Calculated properties

PET-OMat-S (machine-learned potential) run on orthorhombic Ni₃CoTa₄Si₄ (Pmm2) finished: E_form = -0.25 eV per atom